Calculated properties

Within r²SCAN, Rh5MoV6 (P2/m, No. 10) is found to have a nearest neighbours (V–V) of 2.44 Å, a nearest neighbours (V–Rh) of 2.51 Å and a nearest neighbours (V–Mo) of 2.62 Å.
Al2Ca3O6 (I4/mmm, No. 139) was studied in r²SCAN, where its gap slope with pressure equals 30.8 meV/GPa, its theoretical gap slope with log volume equals -4.60 eV, its theoretical least direct gap slope with log volume equals -0.38 eV and its hydrostatic bulk modulus equals 149 GPa.
Within r2SCAN + SOC, CrMnFeGe (F-43m) is found to have a spin magnetisation of 0.24 T.
Within r2SCAN + SOC, ThIn3Cl7 (Cm, No. 8) is found to have a valence spin splitting of 0.00 meV, a valence spin splitting coefficient α of 0.07 eV Å and a conduction spin splitting of 12 meV.
Within LDA, Sn substituting for Pb in SrCaPb (Pnma) (1 in 8) (remark: doubtful: it includes the strain energy of another functional's geometry) is found to have a substitution energy of -0.22 eV.
Nb6CoRu (Pm-3) was studied in r²SCAN, where its bulk modulus equals 203 GPa.
PuIn2FeO8 (Cmmm, No. 65) was studied in HSE, where its theoretical band gap equals 2.02 eV.
Within r2SCAN+rVV10, SnNiF8 (P-1, No. 2) is found to have a volume of 12.1 Å³/atom.